Simulation summary

With HSE06, we obtain for Ti6Zn3Li2O16 [P21] a theoretical band gap of 4.75 eV.